Calculations on Mn2Co3Si (P63/mmc) with r²SCAN yield a total magnetic moment per atom of 2.07 Bohr magnetons per atom.
Calculations on BaSrIrGe (R3m) with r2SCAN+rVV10 yield a calculated band gap energy Eg of the free-standing monolayer of 0.00 eV.